Computed values

1. Li2Ca2Mg2O5 [P-3m1]: GGA-PBE unit-cell volume (11 atoms) 119.4 Å³, volume per atom 10.85 Å³
2. Ga$_{2}$PCl [Pmn2$_{1}$]: GGA-PBE unit cell volume (Z = 2) 169.2 Å³
3. Ti$_{8}$Co$_{7}$Ir [I4/mmm]: GGA-PBEsol volume of the unit cell 416.0 Å³, number of formula units Z 2
4. Li3AgCl4 [R3m]: SevenNet-l3i5 (machine-learned potential) cell volume V (hexagonal axes) 544.9 Å³, number of atoms in the cell 24